Computed values

Compound	Symmetry	Method	Result
Hf1 Nb1 Ta3	No. 63	r²SCAN	second-order elastic constant C11 247 GPa; second-order elastic constant C12 142 GPa; second-order elastic constant C13 128 GPa; second-order elastic constant C22 213 GPa; second-order elastic constant C23 148 GPa; second-order elastic constant C33 243 GPa
BaAs2O6	C2/c	r²SCAN	second-order elastic constant C46 -6.2 GPa
K1 Sb1	No. 14	r²SCAN+rVV10	second-order elastic constant C44 8.4 GPa; second-order elastic constant C55 9.3 GPa; second-order elastic constant C66 5.5 GPa; second-order elastic constant C15 5.3 GPa; second-order elastic constant C25 -2.4 GPa; second-order elastic constant C35 -5.1 GPa
Cu1 H4 K1 Sr1	No. 11	r²SCAN	second-order elastic constant C44 8.3 GPa; second-order elastic constant C55 6.7 GPa; second-order elastic constant C66 17.9 GPa; second-order elastic constant C15 -4.8 GPa; second-order elastic constant C25 -2.7 GPa; second-order elastic constant C35 -4.5 GPa
Ag2 In3 Mg3 Ru1	No. 189	r²SCAN	second-order elastic constant C11 130 GPa; second-order elastic constant C12 70.2 GPa; second-order elastic constant C13 54.2 GPa; second-order elastic constant C33 95.4 GPa; second-order elastic constant C44 34.2 GPa
Rb2ZrSeS2	Cmcm	r²SCAN+rVV10	second-order elastic constant C44 17.1 GPa; second-order elastic constant C55 6.9 GPa; second-order elastic constant C66 7.1 GPa
Ta1 W1	No. 12	r²SCAN	second-order elastic constant C44 88.4 GPa; second-order elastic constant C55 90.6 GPa; second-order elastic constant C66 77.3 GPa; second-order elastic constant C15 8.7 GPa; second-order elastic constant C25 11.8 GPa; second-order elastic constant C35 -3.5 GPa
As2 Bi1 La4 Se1	No. 10	r²SCAN+rVV10	second-order elastic constant C46 20.6 GPa
Ag1 K1 S1	No. 62	r²SCAN+rVV10	second-order elastic constant C44 10.9 GPa; second-order elastic constant C55 7.0 GPa; second-order elastic constant C66 5.1 GPa
As1 Co1 K1 O4	No. 148	r²SCAN+U	second-order elastic constant C15 1.4 GPa
La4Al	C2/m	r²SCAN	second-order elastic constant C46 2.5 GPa
Ga2 Ge2 Sr3	No. 71	r²SCAN	second-order elastic constant C11 114 GPa; second-order elastic constant C12 16.1 GPa; second-order elastic constant C13 20.1 GPa; second-order elastic constant C22 84.7 GPa; second-order elastic constant C23 22.4 GPa; second-order elastic constant C33 92.7 GPa
Ge2 Mg2 Pt1	No. 12	r²SCAN	second-order elastic constant C44 17.6 GPa; second-order elastic constant C55 61.8 GPa; second-order elastic constant C66 26.4 GPa; second-order elastic constant C15 6.8 GPa; second-order elastic constant C25 16.2 GPa; second-order elastic constant C35 -2.4 GPa
Ge2 La6 S14 Ti1	No. 143	r²SCAN	second-order elastic constant C11 108 GPa; second-order elastic constant C12 38.0 GPa; second-order elastic constant C13 47.2 GPa; second-order elastic constant C33 92.9 GPa; second-order elastic constant C44 37.1 GPa; second-order elastic constant C14 1.6 GPa
Ca2 In1 Si2	No. 65	r²SCAN	second-order elastic constant C44 32.7 GPa; second-order elastic constant C55 48.9 GPa; second-order elastic constant C66 29.8 GPa
Ba3 Mg1 Mo2 O9	No. 5	r²SCAN+U and HSE06	second-order elastic constant C11 246 GPa; second-order elastic constant C12 80.5 GPa; second-order elastic constant C13 72.0 GPa; second-order elastic constant C22 250 GPa; second-order elastic constant C23 74.4 GPa; second-order elastic constant C33 252 GPa